Calculations on Ni3V2Sb4 (P63/mmc) with PBE yield a total magnetic moment per formula unit of 0.01 μB.